When triclinic C5H10N2S5 in #2 is calculated with r2SCAN+rVV10, the average electron effective mass is 3.10 m_e. We ran r2SCAN+rVV10 on tetragonal francium magnesium antimonide FrMg4Sb3 in #123 and found that its average electron effective mass is 0.34 m_e. We ran r2SCAN on hexagonal molybdenum sulfide MoS3 in #173 (remark: doubtful) and found that its average electron effective mass is 0.78 m_e. When orthorhombic CdZn4Se4Te in #44 is calculated with PBEsol, the average electron effective mass is 0.08 m_e. We ran r2SCAN on tetragonal YSeF in #129 and found that its average electron effective mass is 0.40 m_e. We ran r2SCAN on tetragonal ordered Hg0.5Zn0.5S in #122 and found that its average electron effective mass is 0.13 m_e. When monoclinic CaMgB2O5 in #14 is calculated with r2SCAN, the average electron effective mass is 0.53 m_e. When orthorhombic rubidium erbium zinc sulfide RbErZnS3 in #63 is calculated with r2SCAN+rVV10, the average electron effective mass is 0.62 m_e. We ran r2SCAN+D4 on tetragonal K2MgCl2I2 in #139 and found that its average electron effective mass is 0.45 m_e. When Rb2NbO2F3 in Pnma is calculated with r2SCAN, the average electron effective mass is 1.50 m_e. When tetragonal Rb2ZrClBr5 in #107 is calculated with PBEsol (remark: doubtful), the average electron effective mass is 1.37 m_e. When monoclinic sodium chromium vanadium oxide Na3Cr3VO8 in #5 is calculated with r2SCAN+U, the average electron effective mass is 4.80 m_e.